We ran HSE06+D3(BJ) on HfZr2NbTe8 [P2/m, No. 10] and found that its calculated band gap is 0.00 eV.
When CsCl-type AgZn is calculated with DFT-r2SCAN, the calculated band gap is 0.00 eV. When AgZn (phase not stated) is measured, the band gap is 0 eV (metallic, no gap).
When La4PdSe3 [P2/c] is calculated with r²SCAN+rVV10, the calculated band gap is 0.00 eV.
When Y2ZnGa9 [P4/mmm] is calculated with DFT-r2SCAN, the calculated band gap is 0.00 eV.
We ran DD-r²SCANH with spin-orbit coupling on YS2 [C2/m] and found that its calculated band gap is 3.21 eV.
When GaAlPSb [P-4m2, No. 115] (under 6 GPa) is calculated with MS2, the calculated band gap is 0.69 eV.
When MgCrO4 [P21/c] (on the lattice of MgMoO4) is calculated with r²SCANh+SOC, the calculated band gap is 3.96 eV.